Q: What does r2SCAN meta-GGA give for CaIr2In7 (I4/mmm) (remark: metallic, and in good metals electrons carry most of the heat)?
A: The Pugh's ratio B/G is 2.47, the longitudinal speed of sound is 3.64 km/s, the shear wave velocity is 1.87 km/s, the Debye sound velocity vD is 2.09 km/s, the characteristic Debye temperature Θ is 220 K and the κL,min is 0.51 W/m-K.

Task: estimate the HSE06 hybrid DFT result for KHoP4O12 (C2/c) (remark: 4f levels left out).
Answer: calculated lowest direct bandgap 7.47 eV